crystal & symmetry & system & method & remark & result & lab value \\
\hline
hexagonal Mn1 O3 Y1 & P63cm, no. 185 & - & r2SCAN+U & - & per-axis rms displacement of Y atoms from equilibrium at 298 K 0.063 Å; per-axis rms displacement of Mn atoms from equilibrium at 298 K 0.069 Å; per-axis rms displacement of O atoms from equilibrium at 298 K 0.072 Å & - \\
SrInAs & Pnma & - & HSE06 with spin–orbit coupling & - & intrinsic a-axis conductivity normalised by the relaxation time τ at 300 K 18 ×10¹⁸ per Ω m s; intrinsic a-axis conductivity normalised by the relaxation time τ at 600 K 20 ×10¹⁸ per Ω m s; intrinsic a-axis conductivity normalised by the relaxation time τ at 900 K 22 ×10¹⁸ per Ω m s; undoped electrical conductivity over relaxation time along the b axis at 300 K 51 ×10¹⁸ per Ω m s; undoped electrical conductivity over relaxation time along the b axis at 600 K 58 ×10¹⁸ per Ω m s; undoped electrical conductivity over relaxation time along the b axis at 900 K 68 ×10¹⁸ per Ω m s & - \\
tetragonal P1 Pd1 Rb1 S4 & I4/mcm, no. 140 & - & r2SCAN+rVV10 & - & S 3p-band center vs. VBM (occupied states) -2.84 eV & - \\
(001)-oriented monoclinic Ti1 W1 surface & P21/m, no. 11 & top layer Ti3W, then 4 W & DFT (r2SCAN) & - & vertical relaxation of surface titanium (negative towards the centre of the slab) -0.04 Å; vertical relaxation of surface tungsten (negative towards the centre of the slab) -0.14 Å & - \\
tetragonal Al1 Ta2 & I4/mmm, no. 139 & - & HSEsol+SOC & - & calculated Eg 0.0 eV & Al1 Ta2 (P42/mnm): band gap 0 eV (metallic, no gap) \\
orthorhombic Cu2 Ge1 Hg1 S2 Te2 & Fmm2, no. 42 & - & r2SCAN+rVV10 & - & E_f -0.2 eV/atom & - \\
ScIrSn & P63/mmc & - & DFT (r2SCAN) & - & average Bader volume of Sc 10.8 Å³; average Bader volume of Ir 25.4 Å³; average Bader volume of Sn 19.3 Å³ & - \\
hexagonal close-packed Al & - & Li at a substitutional site (Li_{Al}), 6.25% Li substitution & DFT (r2SCAN) & - & a 2.812 Å; c-axis lattice parameter 4.647 Å; doped-site bond distance d_avg, averaged over the 12 nearest neighbours 2.819 Å; ΔV/V (per-atom volumes) -0.289 % & - \\
Ga3SiCN3 & Pm & at 300 K & DFT (r2SCAN) & - & κL,a 120 W/(m·K); lattice thermal conductivity κl in the b direction 150 W/(m·K); LTC along the c-axis 120 W/(m·K) & - \\
orthorhombic C2 Ca1 O6 Sr1 & Pmc21, no. 26 & La dopant on a Sr site (La_{Sr}), at the chemical potential limit most favorable to the defect & r2SCAN with HSE06 band edges & further charges may be stable & E_f(q = +1, EF = E_VBM) -3.25 eV; E_f(q = 0, EF = E_VBM) 2.03 eV; E_f(q = -1, EF = E_VBM) 7.25 eV & - \\
InTaS2 & P63/mmc & - & r2SCAN+rVV10 & - & unscreened plasma energy of the conduction electrons 3.18 eV; smallest principal Drude plasma energy ħω_p 2.59 eV; energy of the lowest-lying plasmon 20.11 eV; solar absorptance of an opaque sample 57 %; T_vis of a 10 nm film 45 %; width of the hyperbolic region 0.00 eV & - \\
triclinic Ba2 F6 O2 & P-1, no. 2 & - & DFT (r2SCAN) & - & C11 66.0 GPa; C12 27.8 GPa; C13 31.1 GPa; C22 49.3 GPa; C23 44.9 GPa; C33 78.4 GPa & - \\
C21H18O7 & P1 & - & r2SCAN+rVV10 & - & rate of change of the band gap with pressure -54.5 meV/GPa; calculated volumetric deformation potential of the energy gap 0.63 eV; calculated V(∂Eg^dir/∂V) 0.66 eV; bulk modulus (K) 11.5 GPa & - \\
tetragonal Er1 Mo1 O6 Pa1 & P42nm, no. 102 & - & DFT (r2SCAN) & 4f levels left out & formation energy relative to the convex hull 188 meV per atom; crystallographic density Dx 7.94 g/cc; total magnetic moment without the 4f contribution 2 μB per formula unit & - \\
tetragonal Cu8 Sc1 Si8 U3 & I4mm, no. 107 & - & DFT-PBEsol & - & magnetic moment per atom 0.3 μB per atom & - \\
(110)-oriented orthorhombic Ge2 Li1 N3 surface & Cmc21, no. 36 & top layer LiGeN, then N & DFT (r2SCAN) & - & vertical relaxation of surface germanium (negative towards the centre of the slab) -0.31 Å; vertical relaxation of surface nitrogen (negative towards the centre of the slab) -0.02 Å; vertical relaxation of surface lithium (negative towards the centre of the slab) 0.01 Å & - \\
orthorhombic B3 Cl1 O9 Sr5 & C2221, no. 20 & - & hybrid DFT (HSE06) & - & calculated Eg 5.7 eV & - \\
orthorhombic Cu1 O8 Si1 Zn5 & Immm, no. 71 & - & HSE06+BSE & - & binding energy E_bind of the lowest momentum-direct exciton 2.461 eV & - \\
Fd-3m Si (110)/I-42d CuGaSe2 (110) & - & - & r2SCAN+rVV10 with dielectric-dependent hybrid r2SCAN band edges & - & Ev(Si) - Ev(CuGaSe2) 0.16 eV & - \\
Ba2TcH7 & Cm & +6.75% shear strain between [001] and [010] & DFT-PBEsol & doubtful: the cell may not be fully relaxed & minimum first-shell distance around H 1.664 Å; longest center-to-vertex distance in the H coordination polyhedron 1.962 Å & - \\
Y4SnSbN & Cmcm & - & r2SCAN+rVV10 & - & DOS(EF) 0.43 per eV per atom & - \\
columbite-type MgV2O6 & Pbcn, no. 60 & vanadium interstitial & r2SCAN with HSE06 band edges & further charges may be stable & ZPL (h⁺ capture at q = +4) 2.05 eV; Franck-Condon shift dFC for capture of a hole by a center of charge +4 0.78 eV; avg. phonon energy (h⁺ capture at q = +4) 73 meV; Huang–Rhys factor (lower bound) for hole capture in the +4 charge state 10.7; classical barrier for nonradiative hole capture in charge state +4 0.52 eV; emission maximum assuming radiative hole capture by a center of charge +4 1.27 eV & - \\
orthorhombic In1 La2 N1 & Cmcm, no. 63 & - & DFT (r2SCAN) & - & DOS(EF) 0.56 per eV per atom & - \\
MnPd8Zn2 & Immm & - & DFT (r2SCAN) & - & Mn 3d projected DOS at the Fermi level (states/eV per Mn atom) 0.14; Pd 4d projected DOS at the Fermi level (states/eV per Pd atom) 0.54; Zn 3d projected DOS at the Fermi level (states/eV per Zn atom) 0.007 & - \\
monoclinic Sb1 Se2 & C2/m, no. 12 & - & DFT (r2SCAN) & - & rigidity modulus 10 GPa; elastic modulus 27 GPa & - \\
orthorhombic Fe1 Mg1 Pd1 Pt1 & Pmma, no. 51 & ordering with Pmma symmetry, 75% of pairs unlike & PET-OMat-S (machine-learned potential) & - & average volume per atom 15 Å³/atom & - \\
monoclinic Cl1 Mo1 O4 Sm1 & C2/m, no. 12 & - & DFT (r2SCAN) & - & electron effective mass along [10−1] 1.2 m_0; electron effective mass along b 1.4 m_0; electron effective mass me* at 23° to [101] 2.0 m_0 & - \\
Pd5Pt2Al & Pbam & - & DFT (r2SCAN) & - & unscreened plasma energy of the conduction electrons 4.25 eV; smallest principal Drude plasma energy ħω_p 3.64 eV; plasmonic figure of merit −ε′/ε″ at 633 nm 0.77; solar absorptance of an opaque sample 27 %; T_vis of a 10 nm film 22 %; width of the hyperbolic region 0.00 eV & - \\
monoclinic C2H7CoO8P & P21/c, no. 14 & - & r2SCAN+U+rVV10 & - & electron occupation of the 3p subshell per phosphorus atom 1.3; P 3p-band center vs. VBM (occupied states) -5.93 eV; electron occupation of the 2p subshell per oxygen atom 4.9; O 2p-band center vs. VBM (occupied states) -4.07 eV & - \\
Rb4Y3SbS8 & R-3m & - & r2SCAN+rVV10 & - & average volume per atom 27 Å³/atom & - \\
MoNi2Pd5 & Pbam & - & DFT (r2SCAN) & - & R at λ = 450 nm 69 %; R at λ = 550 nm 73 %; R at λ = 633 nm 73 %; R at λ = 650 nm 73 % & - \\
rhombohedral Li6 O6 Pu1 & R-3m, no. 166 & - & DFT (r2SCAN) & - & formation energy relative to the convex hull 1 meV per atom; cohesive energy 4.63 eV/atom; crystallographic density Dx 4.33 g/cc; formation energy E_f calculated with spin–orbit coupling (SOC) -2.381 eV/atom & - \\